Computed values

Task: estimate the r2SCAN meta-GGA result for KNi2In9 in P6/mmm.
Answer: absorptive part of the interband relative permittivity at 3 eV 13 and absorptive part of the interband relative permittivity at 5 eV 4.4

Q: What does r²SCAN+rVV10 give for orthorhombic NiZrSnSe3 in Cmcm?
A: The absorptive part of the interband relative permittivity at 3 eV is 11 and the absorptive part of the interband relative permittivity at 5 eV is 11.